DFT results

Crystal	Space group	Method	Result
YPO4	Pnma	DFT (r2SCAN)	total spin moment 0.00 μB per formula unit
Li2HfO3	C2/c	DFT (r2SCAN)	total spin moment 0.00 μB/formula unit